Computed values

## CdMg4O5 in I-4m2
PBEsol results
unit cell volume: 254.1 Å³
number of formula units Z: 2

## PdNi7 in Pmmm
PBE results
unit cell volume (Z = 1): 92.02 Å³

## Ta2NiPt3 in Pmm2
r2SCAN results
unit cell volume (6 atoms): 90.84 Å³
volume per atom: 15.14 Å³

## IrP2 (iridium diphosphide) in P21/c
HSE06 results
unit cell volume: 180.3 Å³
number of atoms in the cell: 12

## Al6MoO12 in R-3
PBEsol0 results
unit cell volume (hexagonal axes): 502.5 Å³
number of formula units Z: 3

## Cd3STe2 in Imm2
PBEsol results
unit cell volume (12 atoms): 370.3 Å³
volume per atom: 30.86 Å³

## AlPO4 (aluminum orthophosphate) in Cmmm
r2SCAN results
unit cell volume (Z = 2): 96.05 Å³
volume per atom: 8.004 Å³

## B2PN in Cm
LDA results
unit cell volume (16 atoms): 134.9 Å³

## Ta4WV in P4/mmm
PBEsol results
unit cell volume (6 atoms): 99.25 Å³
volume per atom: 16.54 Å³

## Cs5AuP2 in P63/mmc
r²SCAN+rVV10 results
unit cell volume: 630.2 Å³
number of atoms in the cell: 16
volume per atom: 39.39 Å³

## Ag2Ga2SSe3 in P3m1
r²SCAN+D4 results
unit cell volume (8 atoms): 190.7 Å³

## TiW2CN2 in Amm2
LDA results
unit cell volume: 118.5 Å³
number of atoms in the cell: 12

## Li2AgPd in Fm-3m
LDA results
unit cell volume: 207.4 Å³
number of formula units Z: 4

## Mg2ZrO4 in Imma
PBEsol results
unit cell volume: 330.5 Å³
number of atoms in the cell: 28

## MoCrAl2B2 in Amm2
r2SCAN results
unit cell volume (12 atoms): 130.7 Å³
volume per atom: 10.89 Å³

## Au2In in P63/mmc
PET-OMat-S (machine-learned potential) results
unit cell volume: 118.7 Å³
number of formula units Z: 2
volume per atom: 19.78 Å³

## Pd2Pt9Zn in P4/mmm
r2SCAN results
unit cell volume: 180.2 Å³
number of formula units Z: 1

## BaTaO3 in Pm-3m
PET-OMat-S (machine-learned potential) results
unit cell volume (5 atoms): 70.29 Å³

## Ta2Nb4CN2 in C2
PBEsol results
unit cell volume: 241.8 Å³
number of atoms in the cell: 18

## BaSrRu2O6 in P63/mmc
PBEsol results
unit cell volume: 256.3 Å³
number of formula units Z: 2
volume per atom: 12.81 Å³

## Ge3Si7 in Imm2
GFN1-xTB (tight binding) results
unit cell volume (20 atoms): 454.0 Å³
volume per atom: 22.70 Å³

## Ca2AlGeAs in P21/m
PBEsol results
unit cell volume (Z = 2): 240.2 Å³
volume per atom: 24.02 Å³

## coloradoite (mercury(II) telluride)
PBEsol results
unit cell volume (Z = 4): 276.0 Å³

## TiPt3Au2 in Cmmm
EAM (force field) results
unit cell volume: 193.5 Å³
number of formula units Z: 2

## Ta3N5 (tritantalum pentanitride) in Cmcm
HSE06+D3 results
unit cell volume: 399.7 Å³
number of atoms in the cell: 32

## SrNbO3 in Pnma
PBEsol results
unit cell volume: 257.9 Å³
number of atoms in the cell: 20

## V2Nb2S5Se3 in Pm
rev-vdW-DF2 results
unit cell volume (12 atoms): 228.7 Å³

## InTe in R3m
vdW-DF2 results
unit cell volume (hexagonal axes): 496.0 Å³
number of formula units Z: 6

## LaYTe3 in Cmcm
r2SCAN results
unit cell volume (Z = 4): 684.4 Å³
volume per atom: 34.22 Å³

## VS2 in R-3m
rVV10 results
unit cell volume (hexagonal axes, Z = 3): 162.3 Å³

## rock-salt InP in Fm-3m
r2SCAN results
unit cell volume: 166.1 Å³
number of atoms in the cell: 8

## Sc2Mg2Cu in I4/mmm
r2SCAN results
unit cell volume: 207.0 Å³
number of atoms in the cell: 10